Sn3SiO8 (Cmmm)
functional: CHGNet 0.3.0 (machine-learned potential)
cell volume (24 atoms): 272.7 Å³

rhombohedral Y3Fe6CoNi2 (R-3m, No. 166)
functional: DFT-r2SCAN
cell volume (hexagonal axes, 36 atoms): 554.0 Å³
volume per atom: 15.39 Å³

rhombohedral ordered Mg0.5Cd0.5Se (R3m, No. 160)
functional: DFT-r2SCAN
cell volume (hexagonal axes, 24 atoms): 661.0 Å³

orthorhombic Ag2Cd5In4Se12 (I222, No. 23)
functional: r2SCAN+rVV10
cell volume: 1300 Å³
number of atoms in the cell: 46
volume per atom: 28.27 Å³

rhombohedral InGaN2 (R3m, No. 160)
functional: PBEsol+D3(BJ)
cell volume (hexagonal axes): 157.9 Å³
number of formula units Z: 3

Ce2SeS (R-3m)
functional: DFT-r2SCAN
cell volume (hexagonal axes): 311.6 Å³
number of atoms in the cell: 12

zinc-blende GaP
functional: GFN1-xTB (tight binding)
cell volume (8 atoms): 180.3 Å³

NbSnS2Se2 (P-6m2)
functional: rVV10
cell volume: 136.7 Å³
number of atoms in the cell: 6

hexagonal Tm5NiPb3 (P6_3/mcm, No. 193)
functional: DFT-r2SCAN
cell volume (Z = 2): 459.7 Å³

tetragonal GaBSb2 (P-4m2, No. 115)
functional: DFT-PBEsol
cell volume (Z = 1): 91.39 Å³

2H-WSe2 (P6_3/mmc, No. 194)
functional: r2SCAN+rVV10
cell volume (Z = 2): 124.0 Å³

AlSnO3 (P-31m)
functional: MACE-MPA-0 (machine-learned potential)
cell volume (10 atoms): 142.0 Å³

rhombohedral Na3LaCl6 (R-3, No. 148)
functional: r2SCAN+rVV10
cell volume (hexagonal axes): 826.7 Å³
number of atoms in the cell: 30

rutile TiO2 (P42/mnm)
functional: DFT (LDA)
cell volume (Z = 2): 60.81 Å³

tetragonal Hf2CB (P4/nmm, No. 129)
functional: DFT-r2SCAN
cell volume: 105.6 Å³
number of atoms in the cell: 8
volume per atom: 13.20 Å³

monoclinic Ti7B3 (P2_1/m, No. 11)
functional: DFT-r2SCAN
cell volume (20 atoms): 266.8 Å³

tetragonal Sc2NbSb (P4/mmm, No. 123)
functional: DFT-r2SCAN
cell volume: 85.07 Å³
number of formula units Z: 1

tetragonal Cs3FeCl5 (I4/mcm, No. 140)
functional: r2SCAN+U+rVV10
cell volume (Z = 4): 1207 Å³

bixbyite Sc2O3
functional: DFT-PBEsol
cell volume (80 atoms): 937.8 Å³
volume per atom: 11.72 Å³

trigonal Mg2TaIr3 (P-3m1, No. 164)
functional: DFT-r2SCAN
cell volume (6 atoms): 90.78 Å³

VPt3 (Pm-3m)
functional: DFT-HSE06
cell volume (Z = 1): 59.40 Å³
volume per atom: 14.85 Å³

Mg2HfZrN4 (R-3m)
functional: DFT-HSE06
cell volume (hexagonal axes): 270.7 Å³
number of formula units Z: 3
volume per atom: 11.28 Å³

cubic TiTa2Mo (Fm-3m, No. 225)
functional: BEEF-vdW
cell volume (16 atoms): 275.5 Å³
volume per atom: 17.22 Å³

tetragonal CdPbBi2 (I-42d, No. 122)
functional: MS-B86bl
cell volume (Z = 4): 639.7 Å³

rhombohedral Fe2CoPd (R3m, No. 160)
functional: DFT-PBE
cell volume (hexagonal axes, Z = 3): 153.6 Å³

tetragonal CaPt2Be2 (I4/mmm, No. 139)
functional: DFT-r2SCAN
cell volume: 156.5 Å³
number of atoms in the cell: 10
volume per atom: 15.65 Å³

orthorhombic NiRu (Pmm2, No. 25)
functional: DFT-PBEsol
cell volume: 71.68 Å³
number of formula units Z: 3

PbO2 (C2/m)
functional: DFT-PBEsol
cell volume: 265.9 Å³
number of atoms in the cell: 18
volume per atom: 14.77 Å³

tetragonal SrHF (P4/nmm, No. 129)
functional: DFT-PBEsol
cell volume: 96.73 Å³
number of formula units Z: 2

cubic K3In3Si20 (Pm-3n, No. 223)
functional: DFT-r2SCAN
cell volume (Z = 2): 1180 Å³

Ba2HoPaO6 (Fm-3m)
functional: DFT-r2SCAN
cell volume: 676.0 Å³
number of atoms in the cell: 40

ZnIn2P2Br2 (R3m)
functional: DFT (LDA)
cell volume (hexagonal axes, 42 atoms): 1108 Å³